Calculated properties

MnP (P63/mmc) by GGA-PBE (remark: other calculations of this phase find no net moment) → magnetic moment per formula unit 1.92 μB
Nb3SeS3 (P2_1/m) by r²SCAN → total magnetic moment 0.00 μB/formula unit
MgScReN4 (P4_122) by r²SCAN → magnetic moment per formula unit 0.00 μB
Sr4Bi3PaO12 (P-1) by r²SCAN → magnetic moment 0.00 μB/formula unit
Hf2FePd9 (P-3m1) by HISS (remark: not the ground state) → magnetic moment 4.61 μB/formula unit
K8Ge3V13O40 (P1) by r2SCAN+U (remark: the magnetic order is undecided) → total spin moment per formula unit 3.00 μB
TaCrRh6 (P4/mmm) by r²SCAN → magnetic moment 0.00 μB/formula unit
spinel NiCo2O4 (Fd-3m) by GGA-PBE (remark: another spin order may be lower) → magnetic moment per formula unit 2.00 μB
InFeTa2O8 (Cm) by N12 (remark: another spin order may be lower) → total spin moment 5.00 μB per formula unit
TiNi9Ge2 (Cmmm) by r²SCAN → magnetic moment per formula unit 0.00 μB
alpha-MgAgSb by r²SCAN → magnetic moment 0.00 μB/formula unit
BaGe6 (Cmcm) by r²SCAN → net magnetic moment 0.00 μB/formula unit